Calculated properties

GGA-PBEsol run on PbVO₃ (P2₁/m, monoclinic), no spin finished: energy relative to the ferromagnetic start = 144.7 meV per V atom